S1 Se7 Zn8 (F$\bar{4}$3m) was studied in hybrid DFT (HSE06), where its magnetic moment equals 0.00 μB per formula unit.